First-principles data

Within r²SCAN, Ta2MoTc [Fm-3m] is found to have a net moment of 0.00 μB/formula unit.

Within r²SCAN, Ti5Zn2 [C2/m] is found to have a net moment of 0.47 μB/formula unit.

Within r²SCAN, Ti2MoIn [Fm-3m] is found to have a net moment of 0.00 μB/formula unit.

Within r²SCAN, Nb3Fe5B2 [P4/mbm] is found to have a net moment of 0.4 μB/formula unit.